DFT results

Compound	Space group	Functional	Result
BaCaO6Zr2	#65	MACE-MPA-0 (machine-learned potential)	cell volume V 293.1 Å³; number of formula units Z 2
Au2CoLa5N	#36	r2SCAN	cell volume V (36 atoms) 982.4 Å³
Ta5B6	Cmmm	r2SCAN	cell volume V 234.1 Å³; number of formula units Z 2; volume per atom 10.64 Å³
Cu2Pd9Sb	#123	r2SCAN	cell volume V (12 atoms) 178.1 Å³; volume per atom 14.84 Å³
GaHfTl2	#69	PBEsol	cell volume V 335.4 Å³; number of formula units Z 4
Co2Cu2Ni3	#160	PBE	cell volume V (hexagonal axes) 234.7 Å³; number of atoms in the cell 21; volume per atom 11.17 Å³
zinc telluride	#216	PBE	cell volume V 236.1 Å³; number of formula units Z 4
barium azide	#11	vdW-DF	cell volume V 244.5 Å³; number of formula units Z 2
C10H10Br6IN2P	#12	r²SCAN+D3(BJ)	cell volume V 959.8 Å³; number of atoms in the cell 60
GaS3Sc	#156	MACE-MPA-0+D3(BJ) (machine-learned potential)	cell volume V 105.0 Å³; number of atoms in the cell 5
vanadium digermanide	#180	PET-OMat-S (machine-learned potential)	cell volume V 133.8 Å³; number of atoms in the cell 9
H6MgNi2Sc	#38	r2SCAN	cell volume V 155.6 Å³; number of formula units Z 2
GaGeHSr	#156	r2SCAN	cell volume V (Z = 1) 76.76 Å³
MgPd5	Cmmm	PBEsol	cell volume V (Z = 2) 176.9 Å³
FeLa4OS6	#8	r2SCAN	cell volume V 1094 Å³; number of formula units Z 4
strontium metaniobate	#12	SOGGA	cell volume V 260.6 Å³; number of formula units Z 2; volume per atom 14.48 Å³